When tetragonal WMo5Si2 in P-4m2, No. 115 is calculated with PBEsol, the cell volume is 115.4 Å³ and the number of formula units Z is 1.